Calculated properties

GGA-PBEsol gives B2 PdCu (Pm-3m) (-1.5% biaxial strain in the (110) plane) a λep of 0.124 and a mean free path le of conduction electrons at room temperature of 27.12 nm.